Simulation summary

TaMgBaN$_{3}$ (Cmcm, #63); DFT-r2SCAN; electronic dielectric constant 6.45; ionic permittivity 18.9; refractive index 2.54; birefringence 0.238; R (below E$_{g}$) 0.189; electronic polarizability 13.5 Å³ per formula unit
Na2TcF6 (P-3m1); r2SCAN and HSE06 (remark: has imaginary modes); electronic dielectric constant 2.18; refractive index 1.48; birefringence 0.016; R (below E$_{g}$) 0.037; electronic polarizability 7.75 Å³ per formula unit; frequency of the highest polar LO mode 657 cm^-1